[r2SCAN] La2BiInO7 (space group Imma, no. 74): 6p-projected electron count per Bi site in the occupied bands = 1.1, centroid of the occupied Bi 6p PDOS (E_VBM = 0) = -4.30 eV, 5s-projected electron count per In site in the occupied bands = 0.6, centroid of the occupied In 5s PDOS (E_VBM = 0) = -4.54 eV, 5p-projected electron count per In site in the occupied bands = 0.7, centroid of the occupied In 5p PDOS (E_VBM = 0) = -2.90 eV